Simulation summary

cubic LiCu3TiTe4 in No. 215, +4.5% biaxial strain in the (111) plane
functional: HSEsol+SOC
lowest optical phonon at the zone centre (negative if imaginary): 56.81 cm⁻¹

hexagonal ScAgGa in No. 187, +1.5% uniaxial strain along [1-100]
functional: HISS
lowest optical phonon at the zone centre (negative if imaginary): 96.61 cm⁻¹

orthorhombic MgRhCuGa in No. 47
functional: PBEsol
lowest optical phonon at the zone centre (negative if imaginary): 122.5 cm⁻¹

rhombohedral ZnIn4N4S in No. 160, +2% biaxial strain in the (0001) plane, other dimensions held
functional: r2SCAN
lowest optical phonon at the zone centre (negative if imaginary): 45.58 cm⁻¹

AcTlSe2 in R-3m
functional: PET-OMat-S (machine-learned potential)
lowest optical phonon at the zone centre (negative if imaginary): 34.22 cm⁻¹

rhombohedral zinc silicon nitride in No. 166
functional: PBEsol
lowest optical phonon at the zone centre (negative if imaginary): 94.48 cm⁻¹
mean electronic relative permittivity: 6.738
mean lattice thermal conductivity at 300 K: 12.62 W/(m K)
lattice thermal conductivity across the c axis at 300 K: 16.11 W/(m K)
mean lattice thermal conductivity at 300 K with a single isotope of each element: 12.90 W/(m K)
long-wavelength refractive index (mean over directions): 2.596
experiment: ZnSiN2 (Pna21): refractive index = 2.179 (film, at 676.4 nm, in the basal plane, TE min guided mode, assumed to be n_x)

CaInSiH in P3m1, on the lattice of CaInGeH
functional: optB88-vdW
lowest optical phonon at the zone centre (negative if imaginary): 114.3 cm⁻¹

tetragonal FrNa2AsS4 in No. 121, +0.75% biaxial strain in the (100) plane
functional: PBEsol
lowest optical phonon at the zone centre (negative if imaginary): 40.89 cm⁻¹
mean electronic relative permittivity: 3.956
long-wavelength refractive index (mean over directions): 1.989